Simulation summary

Task: estimate the r²SCAN+U result for Na2Mn3(AsO4)3 (space group C2/c) (element: Na).
Answer: average binding energy of the Na atoms 3.68 eV atom⁻¹, average open-circuit voltage (OCV) for full sodium removal 3.68 V, ΔV/V0 on Na insertion (V0 = volume of the Na-free host) 7.8 %, energy above competing phases after complete Na removal 29 meV/atom and maximum lattice strain upon complete sodium deintercalation 7.2 %